1. RuCo2PdSi8 [P4/mmm]: DFT-LDA cell volume V 163.5 Å³, number of formula units Z 1, volume per atom 13.62 Å³
2. Ru3HgC [Pm-3m]: DFT (PBEsol) (remark: doubtful) cell volume V (5 atoms) 66.95 Å³
3. Li2MgF4 [Cmmm]: HSE06 hybrid DFT cell volume V (Z = 2) 144.0 Å³
4. Mg2LaNbO6 [R3]: SevenNet-0 (machine-learned potential) cell volume V (hexagonal axes, 30 atoms) 375.5 Å³
5. RuCo [C2/m]: MACE-MPA-0 (machine-learned potential) cell volume V (Z = 4) 98.77 Å³, volume per atom 12.35 Å³
6. HfTi3VN5 [Cm]: r2SCAN meta-GGA cell volume V (20 atoms) 196.8 Å³, volume per atom 9.841 Å³
7. MnAu5 [P-62m]: PET-OMat-S (machine-learned potential) cell volume V (Z = 1) 104.9 Å³
8. Sr2CoWO6 [P-1]: r2SCAN+U cell volume V (20 atoms) 249.8 Å³, volume per atom 12.49 Å³